Computed values

Nb14VGa intermetallic (P4/mmm, no. 123) was studied in r2SCAN (remark: metallic, and in good metals electrons carry most of the heat), where its B/G ratio equals 5.15, its P-wave velocity VP equals 4.99 km/s, its shear wave velocity equals 1.96 km/s, its average speed of sound equals 2.22 km/s, its Debye temp. equals 254 K and its theoretical minimum κL equals 0.73 W/mK.

Within r2SCAN+rVV10, 121Sb Mössbauer spectroscopy of SrAg2Sb2 (strontium silver antimonide) (P4/nmm, no. 129) is found to have a mean IS (vs. InSb) of -0.33 mm/s.